DFT results

1. SrBeS<sub>2</sub> [I-42d, tetragonal]: DFT-PBE volume of the conventional unit cell 327.0 Å³, number of formula units Z 4
2. Li<sub>4</sub>Fe<sub>4</sub>CoAs<sub>5</sub> [P4/n, tetragonal]: DFT-r2SCAN volume of the conventional unit cell 459.5 Å³, number of formula units Z 2